First-principles data

## hcp Fe [P63/mmc]
SevenNet-l3i5 (machine-learned potential) results
cell volume V: 20.55 Å³
number of atoms in the cell: 2

## KAgC2 [P4/mmm, tetragonal]
r²SCAN results
unit cell volume: 95.70 Å³
number of atoms in the cell: 4

## YNbN2 [P63/mmc]
AM05 results
unit cell volume: 95.05 Å³
number of formula units Z: 2

## Zr2TaAu [P4/mmm, tetragonal]
rev-vdW-DF2 results
unit cell volume (4 atoms): 79.27 Å³
volume per atom: 19.82 Å³

## Zr3Fe3N [Fd-3m, cubic]
r²SCAN results
unit-cell volume: 1682 Å³
number of atoms in the cell: 112

## Cs2HgIBr3 [Immm, orthorhombic]
r²SCAN results
unit cell volume (Z = 2): 606.1 Å³

## Sc3RhGa5 [P-62m, hexagonal]
r²SCAN results
volume of the unit cell (9 atoms): 155.4 Å³

## Al2PSb [Ima2]
SevenNet-0 (machine-learned potential) results
cell volume V (32 atoms): 793.8 Å³

## ordered Sc0.5Ga0.5N [P1, triclinic]
TM results
volume of the conventional unit cell: 155.7 Å³
number of atoms in the cell: 12

## Zr2HfN3 [Immm, orthorhombic]
GGA-PBEsol results
conventional cell volume (12 atoms): 140.0 Å³

## TiNi2Au [Fm-3m, cubic]
r²SCAN results
unit cell volume: 214.2 Å³
number of formula units Z: 4
volume per atom: 13.39 Å³

## SrRh2SiGe [Cm, monoclinic]
HSE06 results
unit cell volume: 551.4 Å³
number of formula units Z: 6

## KBiSeTe [R3m, rhombohedral]
HSE06 results
cell volume V (hexagonal axes, 12 atoms): 404.6 Å³

## Cu2ZnGeTe3Se [P1]
HSE06 results
unit cell volume (Z = 1): 208.9 Å³

## SrSbAs [P3m1, trigonal]
GGA-PBEsol results
volume of the conventional unit cell (3 atoms): 86.66 Å³
volume per atom: 28.89 Å³

## ordered HfTaS0.5Se3.5 [P3m1, trigonal]
r2SCAN+D3(BJ) results
cell volume V (12 atoms): 277.8 Å³
volume per atom: 23.15 Å³

## ScInS2 [R3m, rhombohedral]
PET-OMat-S (machine-learned potential) results
unit cell volume (hexagonal axes, 12 atoms): 274.8 Å³

## SrCu2Sn2Bi4 [Cmmm, orthorhombic]
r²SCAN results
unit cell volume: 995.4 Å³
number of formula units Z: 4

## Ta2Be [I4/mcm, tetragonal]
GGA-PBEsol results
unit cell volume (12 atoms): 173.6 Å³

## MnIr5 [Cmmm]
SevenNet-l3i5 (machine-learned potential) results
conventional cell volume: 169.6 Å³
number of formula units Z: 2

## SrCaCu2 [Fm-3m, cubic]
r²SCAN results
unit-cell volume: 388.2 Å³
number of formula units Z: 4

## Mg3TiAu4 [Pmmm, orthorhombic]
r²SCAN results
unit-cell volume (16 atoms): 277.9 Å³
volume per atom: 17.37 Å³

## indium gallium zinc oxide [Cmcm, orthorhombic]
r²SCAN results
volume of the conventional unit cell (Z = 4): 333.5 Å³

## TaNbAl6 [P4/mmm, tetragonal]
GGA-PBEsol results
unit cell volume: 132.3 Å³
number of formula units Z: 1

## aluminum [Fm-3m, cubic]
r²SCAN results
unit cell volume (4 atoms): 63.61 Å³

## Ti2Zn3Si [P63/mmc]
r²SCAN results
volume of the unit cell: 172.4 Å³
number of formula units Z: 2
volume per atom: 14.37 Å³

## WNbZrSnS8 [P-1, triclinic]
GGA-PBEsol results
unit cell volume: 257.9 Å³
number of atoms in the cell: 12

## LaAg2InO4 [P-3m1]
LDA results
unit-cell volume (Z = 1): 133.7 Å³

## SrMg2F6 [P-31m]
PET-MAD-S 1.6 (machine-learned potential) results
unit cell volume: 122.5 Å³
number of formula units Z: 1
volume per atom: 13.61 Å³

## Sc2InGaN4 [R-3m]
GGA-PBE results
conventional cell volume (hexagonal axes): 276.2 Å³
number of formula units Z: 3

## Ru2CuAl [P2/m, monoclinic]
r²SCAN results
unit cell volume: 53.07 Å³
number of atoms in the cell: 4

## ZrTi2O6 [C2, monoclinic]
GGA-PBEsol results
remark: doubtful
unit cell volume: 379.9 Å³
number of atoms in the cell: 18